With rVV10, we obtain for monoclinic ordered ZrSSe0.5Te0.5 (Pm, no. 6) a unit cell volume (6 atoms) of 156.3 Å³.